First-principles data

formula; symmetry; system; functional; harmonic phonon specific heat C_ph at 298 K using the r2SCAN functional [J/(mol K)]; lab value
ordered Cd₀.₈Zn₀.₂Te; No. 160; element: Te; r2SCAN+rVV10, harmonic, at constant volume; 48.6; -
CaMnB₄; No. 55; -; r2SCAN, harmonic, at constant volume; 94.8; -
Hf₅Si₃; No. 193; -; r2SCAN, harmonic, at constant volume; 182.4; -
Pd₂Cu₃; No. 139; -; r2SCAN, harmonic, at constant volume; 118.0; -
TiVN₂; No. 166; -; r2SCAN, harmonic, at constant volume; 73.2; -
LiBe2BO4; I-42m; -; r2SCAN, harmonic, at constant volume; 100.8; -
ReAl12; Im-3; -; r2SCAN, harmonic, at constant volume; 287; -
Ta₂Al₄C₅; No. 166; -; r2SCAN, harmonic, at constant volume; 186; -
La3Se4; I-43d; -; r2SCAN, harmonic, at constant volume; 170.1; -
HgInAsSe; R3m; -; r2SCAN+rVV10, harmonic, at constant volume; 96.0; -
Y4N3; R-3m; -; r2SCAN+rVV10, harmonic, at constant volume; 148.4; -
Rb₃Se₂S; No. 189; -; r2SCAN, harmonic, at constant volume; 145.2; -
Co₂HfGe; No. 225; -; r2SCAN, harmonic, at constant volume; 93.6; -
PrNi2B2C; I4/mmm; element: Ni; r2SCAN, harmonic, at constant volume; 114.6; -
BaTa₂O₆; No. 55; -; r2SCAN, harmonic, at constant volume; 173.7; -
Zr2As3Se; P4mm; -; r2SCAN, harmonic, at constant volume; 141.6; -
MgHg₂; No. 139; -; r2SCAN, harmonic, at constant volume; 73.2; -
hexagonal-diamond Ge; No. 194; -; r2SCAN, harmonic, at constant volume; 23.0; Ge (diamond, Fd-3m): heat capacity 22.5 J/(mol K) (300 K)
AsTe; No. 225; -; r2SCAN+rVV10, harmonic, at constant volume; 49.0; -
Na5Ca2SF2; P-3m1; -; r2SCAN, harmonic, at constant volume; 237; -
La4CS3; P2/c; -; r2SCAN+rVV10, harmonic, at constant volume; 185.6; -
PtZnSi; No. 216; -; r2SCAN, harmonic, at constant volume; 70.2; -
Sc₂MgGe₂; No. 127; -; r2SCAN, harmonic, at constant volume; 115.5; -
CuNi₃O₄; No. 140; -; r2SCAN, harmonic, at constant volume; 164.0; -